compound; space group; system; method; E_form (EF at midgap) [eV]
tetragonal scheelite BiVO4; I41/a; Pb on Bi's site, in the growth that favours it most; r²SCAN with HSE06 band edges; 0.41